1L-MoxW1−xTe2 (x = 0.5)/1L-MoSeS by r2SCAN+rVV10 → binding energy Eb 17.7 meV/Å^2, interlayer distance 3.61 angstrom, interface dipole -0.155 eV
1L-In2Se3-oct/1L-MoO3 by r2SCAN+rVV10 (remark: unreliable, as it has next to no gap) → binding energy Eb 8.41 meV/Å^2
PtSSe on WSeS by r2SCAN+rVV10 → binding energy Eb 16.05 meV/Å^2, interlayer distance 3.445 angstrom, interface dipole -0.016 eV
1L-GaSe/1L-Bi2Se3 by r2SCAN+rVV10 → binding energy Eb 12.79 meV/Å^2, interlayer distance 3.455 angstrom, interface dipole -0.084 eV
1L-PtSTe/1L-MoSe2 by r2SCAN+rVV10 → binding energy Eb 16.0 meV/Å^2, interlayer distance 3.71 angstrom, interface dipole -0.0698 eV
1L-MoSTe/1L-SnS2 by r2SCAN+rVV10 (remark: unreliable, as it has next to no gap) → binding energy Eb 15.59 meV/Å^2, interlayer distance 3.655 angstrom, interface dipole -0.608 eV
1L-MoSi2N4/1L-PbI2 by r2SCAN+rVV10 → binding energy Eb 13.12 meV/Å^2, interlayer distance 3.517 angstrom, interface dipole -0.052 eV
1L-CdBr2/1L-WTeSe by r2SCAN+rVV10 → binding energy Eb 12.7 meV/Å^2, interlayer distance 3.53 angstrom, interface dipole -0.0398 eV
ZrNCl on GeSe by r2SCAN+rVV10 (remark: unreliable, as it has next to no gap) → binding energy Eb 14.29 meV/Å^2, interlayer distance 3.356 angstrom, interface dipole -0.104 eV
1L-WS2/1L-BiTeCl by r2SCAN+rVV10 (remark: unreliable, as it has next to no gap) → binding energy Eb 12.41 meV/Å^2, interlayer distance 3.312 angstrom
1L-TeO2/1L-HfNBr by r2SCAN+rVV10 → binding energy Eb 14.46 meV/Å^2, interlayer distance 3.156 angstrom, interface dipole 0.028 eV
ZrS2 on WSSe by r2SCAN+rVV10 → binding energy Eb 15.8 meV/Å^2, interlayer distance 3.42 angstrom